Cs$_{3}$KAg$_{2}$F$_{9}$ in P$\bar{3}$m1, No. 164 by r2SCAN shifted to the HSE06 gap => refractive index at long wavelengths 2.52, electronic permittivity 6.35, refractive index at 589 nm 2.34, birefringence at long wavelengths 0.835, birefringence at 589 nm 3.501, onset of direct absorption at 1 per μm 1.10 eV
CrBAsO in Pmc2$_{1}$, No. 26 by r²SCAN => log moment slope with log volume 0.60, hydrostatic bulk modulus 119 GPa
Fe$_{2}$Co$_{9}$Pd in P3m1, No. 156, +2% uniaxial deformation along [0001] by GGA-PBEsol => density of states within about 0.4 eV of the Fermi level 1.057 states/eV per atom, spin polarisation near the Fermi level -47.01 %, largest spin moment on one atom 2.570 μB, energy relative to the unstrained cell 4.246 meV/atom, uniaxial stress, positive in tension 6.263 GPa
C$_{12}$H$_{16}$AuS$_{8}$ in P1, No. 1 by r2SCAN+rVV10 => unscreened plasma energy of free electrons 1.15 eV, least unscreened plasma energy over polarisations 0.61 eV, lowest plasmon 0.80 eV, width of clear window above plasmon 1.48 eV, sunlight absorbed by an opaque piece 86 %, daylight through a 10 nm film 91 %
SrZnMnF6 in P312 by r2SCAN+U => effective density of valence states at 300 K 1.3e+21 per cm³, distance to the next valence band of its spin 0.00 eV, distance to the valence top of the other spin 2.11 eV
ThVO$_{4}$F in C2/m, No. 12 by r²SCAN => distance to the next valence band 0.20 eV
B$_{2}$S$_{2}$O$_{9}$ in C2, No. 5 by r2SCAN+rVV10 => electron effective mass 0.65 m_e
Ga7BN8 in Cm, N on Ga's site, site 4b at 0.27 0.25 0.51, in the growth that favours it most by r2SCAN with HSE06 band edges (remark: further charges may be stable) => formation energy with Fermi level at valence band top (charge 0) 7.93 eV
Ni$_{4}$IrPd in P4/mmm, No. 123 by r²SCAN => plasma frequency 5.75 eV, rms Fermi velocity 3.27 ×10⁵ m/s, resistivity times mean free path 6.23 ×10⁻¹⁶ Ω m², lowest plasma frequency 4.70 eV, highest plasma frequency 6.21 eV, resistivity times mean free path along best axis 5.32 ×10⁻¹⁶ Ω m²
amorphous Zr44Hf37Ta19 oxide by r2SCAN+rVV10 (remark: a learned potential made the glass; this method failed its lab check; its conductivities tend to be low) => Allen-Feldman thermal conductivity (100 K) 0.434 W/(m K), Allen-Feldman thermal conductivity (150 K) 0.609 W/(m K), Allen-Feldman thermal conductivity (200 K) 0.739 W/(m K), Allen-Feldman thermal conductivity (250 K) 0.833 W/(m K), Allen-Feldman thermal conductivity (400 K) 0.985 W/(m K), Allen-Feldman thermal conductivity (500 K) 1.03 W/(m K)
CaMg$_{6}$NiO$_{8}$ in P4/mmm, No. 123 by r2SCAN+U => bulk over shear modulus 1.36, longitudinal sound speed 9.00 km/s, transverse sound speed 5.49 km/s, mean sound speed 6.06 km/s, Debye temperature 839 K, minimum lattice thermal conductivity 2.4 W/(m K)
SiSn (Sn fraction 0.09375)/SiGe (Ge fraction 0.78125) heterojunction on Si(001) by HSE06 + spin-orbit coupling => electron barrier from the first layer into the second 0.322 eV, hole barrier from the first layer into the second -0.425 eV, calculated first layer's gap 0.693 eV, calculated second layer's gap 0.590 eV